Computed values

- La3VO5(OH)3 (P21/m): DFT-HSE06 largest absolute integrated magnetization in any V atomic sphere 0.72 μ_B
- magnesium platinum arsenide (MgPt5As) (#123), (001) facet: RPBE (remark: on (001), next to Pt) dissociative adsorption barrier of gas-phase H2 (RPBE) 0.58 eV, E_TS for H2 dissociation in RPBE 0.58 eV, dissociative chemisorption energy of H2 with fragments on neighbouring sites at the RPBE level -0.35 eV
- cesium magnesium aluminum telluride (CsMg6Al5Te14) (#1): r2SCANh theoretical energy gap 3.2 eV
- intermetallic Ag6In (#148): DFT-r2SCAN average QTAIM atomic volume of Ag 17.9 Å^3, average QTAIM atomic volume of In 19.0 Å^3